Computed values

(11-1)-oriented CsH2RbSSe surface (Pm) by r2SCAN+rVV10 => surface energy 0.20 J/m²
Ca6Co3O12Rh (P-1) by r2SCAN+U => volume 11.6 Å³ per atom
HgS3Zn2 (Fdd2), small hole polaron by r²SCAN (remark: no self-trapped carrier was found) => trapping energy 0.00 eV
As2Ba2La3S3 (I4/mmm) by r²SCAN => bulk modulus 59 GPa
O2RbY (R-3m), oxygen vacancy by r2SCAN with HSE06 band edges (remark: further charges may be stable) => zero phonon line (hole capture at charge +1) 2.65 eV, mean phonon energy (hole capture at charge +1) 45 meV, emission peak if radiative (hole capture at charge +1) 1.80 eV
CoPt2Si4W2 (P3m1) by HSE => volume 15.6 Å³ per atom
Ca2MoN3 (P-1) by r²SCAN => elastic constant (C11) 133 GPa, elastic constant (C12) 65.6 GPa, elastic constant (C13) 59.9 GPa, elastic constant (C22) 200 GPa, elastic constant (C23) 76.1 GPa, elastic constant (C33) 167 GPa
C5H5N2NaO4 (P-1), p-type transport by r2SCAN + spin-orbit coupling => Seebeck coefficient at 600 K (doping 1e+18 per cm³) 714 μV/K, Seebeck coefficient at 600 K (doping 1e+19 per cm³) 515 μV/K, Seebeck coefficient at 600 K (doping 1e+20 per cm³) 317 μV/K, Seebeck coefficient at 600 K (doping 1e+21 per cm³) 128 μV/K
BiK3S3 (P2_13) by r2SCAN+rVV10 and r2SCAN => electron Frohlich coupling 4.46, electron polaron binding 133 meV, mean longitudinal polar phonon 28 meV
Ra2YUO6 (I4/m) by r2SCAN+U shifted to the HSE06 gap => refractive index at long wavelengths 1.99, electronic permittivity 3.96, refractive index at 589 nm 2.03, birefringence at long wavelengths 0.007, birefringence at 589 nm 0.007, Abbe number 40
Ca2Ag2SiO5 (C2) by r²SCAN => formation energy -2.32 eV per atom
Bi3Ca (P-1) by r2SCAN+rVV10 => states at the Fermi level per eV per atom of its element (Ca 3d) 0.14, states at the Fermi level per eV per atom of its element (Bi 6s) 0.021, states at the Fermi level per eV per atom of its element (Bi 6p) 0.30
BaO4TlV (Pnma) by HSE => calculated least direct gap 4.90 eV, calculated band gap with spin-orbit coupling 4.54 eV, calculated least direct gap with spin-orbit coupling 4.76 eV
AgCl8H2Sb (C2/m) by r2SCAN+rVV10 => field gradient Vzz (H) 2.28 ×10²¹ V/m², field gradient's asymmetry (H) 0.03, quadrupole coupling size (H) 0.158 MHz, highest NQR line (H) 0.119 MHz
CaMg9Pd3 (C2/m) by r²SCAN => unscreened plasma energy of free electrons 4.97 eV, least unscreened plasma energy over polarisations 4.21 eV, lowest plasmon 10.25 eV, plasmonic quality −ε1/ε2 at 633 nm 2.0, sunlight absorbed by an opaque piece 21 %, daylight through a 10 nm film 41 %
AgNSr3 (Pm-3m) by r2SCAN+rVV10 => states at the Fermi level per eV per atom of its element (Sr 4d) 0.52, states at the Fermi level per eV per atom of its element (Ag 4d) 0.021, states at the Fermi level per eV per atom of its element (N 2p) 0.17
Ga4IrPdSr2 (Amm2) by r²SCAN => nearest neighbours (Ir–Ga) 2.55 Å, nearest neighbours (Pd–Ga) 2.59 Å, nearest neighbours (Sr–Ir) 3.05 Å, nearest neighbours (Sr–Pd) 3.06 Å
CaCoO6Ti2 (R3) by derived from displacements and Berry phases for the dielectric response (r2SCAN+U) => mean frequency of the polar vibrations 297 cm⁻¹
Co4PtSc5 (P4/mmm) by r²SCAN => plasma frequency 4.54 eV, rms Fermi velocity 5.98 ×10⁵ m/s, resistivity times mean free path 15.9 ×10⁻¹⁶ Ω m², lowest plasma frequency 4.20 eV, highest plasma frequency 4.69 eV, resistivity times mean free path along best axis 14.7 ×10⁻¹⁶ Ω m²
C2GaGeV4 (P-6m2) by PET-MAD-S 1.6 (machine-learned potential) => elastic constant C44 143.4 GPa, Poisson's ratio (Hill average) 0.207, longitudinal speed of sound in a polycrystal 6.804 km/s, transverse speed of sound in a polycrystal 4.137 km/s, elastic Debye temperature 597.5 K
AmF8Fr3 (I4/mmm) by r²SCAN => nearest neighbours (Am–F) 2.19 Å, nearest neighbours (Fr–F) 3.08 Å
Ba3Ga2In2 (C2/m) by r²SCAN => volume 35.3 Å³ per atom
Ba8Sb3AsI4 (R-3m) by r2SCAN+rVV10 => electrons per atom (filled shells, Ba 5p) 6.0, band centre from the valence band top (filled shells, Ba 5p) -13.23 eV, electrons per atom (filled shells, Sb 5s) 1.8, band centre from the valence band top (filled shells, Sb 5s) -7.27 eV, electrons per atom (filled shells, Sb 5p) 5.0, band centre from the valence band top (filled shells, Sb 5p) -0.44 eV
Ba2HfSSe3 (Immm) by r2SCAN+rVV10 => bulk over shear modulus 1.94, longitudinal sound speed 4.09 km/s, transverse sound speed 2.26 km/s, mean sound speed 2.52 km/s, Debye temperature 242 K, minimum lattice thermal conductivity 0.50 W/(m K)